Calculations on Ta6Cr5Mn in Immm with SevenNet-0 (machine-learned potential) yield a unit-cell volume of 352.4 Å³ and a number of atoms in the cell of 24.

Calculations on Sn4S5Se3 in Cm with PET-OMat-S (machine-learned potential) yield a unit-cell volume of 614.3 Å³ and a number of atoms in the cell of 24.

Calculations on ZrNbAl<sub>4</sub> in F-43m with PET-OMat-S (machine-learned potential) yield a unit-cell volume of 404.6 Å³ and a number of formula units Z of 4.

Calculations on gold(I) iodide in P4<sub>2</sub>/ncm with HSE06 yield a unit-cell volume (8 atoms) of 329.8 Å³.

Calculations on Hf3Zr2C4N in R3m with MACE-MPA-0 (machine-learned potential) yield a unit-cell volume (hexagonal axes, Z = 3) of 378.4 Å³.

Calculations on TiAlNb2C4 in C2/m with PET-OMat-S (machine-learned potential) yield a unit-cell volume of 172.0 Å³ and a number of atoms in the cell of 16.

Calculations on CsSnP in P6<sub>3</sub>mc with r2SCAN yield a unit-cell volume (Z = 2) of 203.0 Å³.

With PBE, we obtain for Ru<sub>2</sub>Co<sub>3</sub>Ni<sub>5</sub> in P-6m2 a unit-cell volume of 116.2 Å³ and a number of formula units Z of 1.

Calculations on copper in Fm-3m with PBE yield a unit-cell volume (4 atoms) of 47.34 Å³ and a volume per atom of 11.84 Å³.

Calculations on gallium niobate in I-4 with MACE-MPA-0+D3(BJ) (machine-learned potential) yield a unit-cell volume of 270.8 Å³ and a number of atoms in the cell of 12.

With r2SCAN+rVV10, we obtain for Li<sub>2</sub>VOF<sub>5</sub> in Imm2 a unit-cell volume (18 atoms) of 230.0 Å³.

With EAM (force field), we obtain for ordered Ti<sub>0.5</sub>Zr<sub>0.5</sub> in Pmma a unit-cell volume (4 atoms) of 80.90 Å³.

With HSE06, we obtain for PdTe<sub>2</sub>Se<sub>3</sub> in Pm a unit-cell volume (Z = 1) of 151.3 Å³.

Calculations on Zn<sub>3</sub>Hg<sub>3</sub>Se<sub>5</sub>Te in C2/m with r2SCAN yield a unit-cell volume of 552.0 Å³, a number of formula units Z of 2 and a volume per atom of 23.00 Å³.

Calculations on Nb4Tl2C3 in P-3m1 with r2SCAN+rVV10 yield a unit-cell volume (Z = 1) of 134.0 Å³.

Calculations on ScGa<sub>2</sub>AlO<sub>6</sub> in R3 with PBEsol yield a unit-cell volume (hexagonal axes) of 294.7 Å³ and a number of formula units Z of 3.